Cs2CuVO4 [P2_1/m], temperature: 300
functional: Boltzmann equation in PET-MAD, on a structure that the potential relaxed and DFT didn't
mean width of the phonons, as a share of their frequency, at 300 K by the Boltzmann equation in a learned potential: 19.06 %